Calculated properties

| compound | space group | case | theory | remark | result |
|---|---|---|---|---|---|
| Y-Mg-Zn compound Y<sub>6</sub>Mg<sub>5</sub>Zn | Cmmm, no. 65 | - | DFT-r2SCAN | - | states at the Fermi level per eV per atom of its element (Y 4d) 1.73; states at the Fermi level per eV per atom of its element (Zn 3d) 0.029 |
| La-Cu-Zn-Ga compound La<sub>2</sub>Cu<sub>4</sub>Zn<sub>3</sub>Ga | P-4m2, no. 115 | - | DFT-r2SCAN | - | interband ε2 (3 eV) 6.5; interband ε2 (5 eV) 6.2 |
| Rh-Pd-Sn compound RhPd<sub>3</sub>Sn<sub>4</sub> | Pm, no. 6 | - | DFT-r2SCAN | - | interband ε2 (3 eV) 15; interband ε2 (5 eV) 8.5 |
| Hf-Ni-Zn compound HfNi<sub>4</sub>Zn | F-43m, no. 216 | - | DFT-r2SCAN | - | shear modulus 81.5 GPa; Young's modulus 215 GPa; Poisson ratio 0.32; density 10.6 g/cm³; hydrostatic bulk modulus 194 GPa; universal anisotropy index 0.17 |
| Fe-Ni compound Fe<sub>3</sub>Ni<sub>2</sub> | C2/m, no. 12 | - | PET-OMat-S (machine-learned potential) | - | lowest optical phonon at the zone centre (negative if imaginary) 52.23 cm⁻¹ |
| V2Cu3 | I4/mmm | on the lattice of V2Co3 | MACE-MPA-0 (machine-learned potential) | - | lowest optical phonon at the zone centre (negative if imaginary) 127.5 cm⁻¹ |
| Ga6P3SbAs2 | Cm | - | DFT-r2SCAN | - | volume 22.4 Å³ per atom |
| Ba2STe | P4/mmm | - | PET-OMAD-S+D3(BJ) (machine-learned potential) | without LO-TO splitting | highest zone-center phonon 145 cm⁻¹ |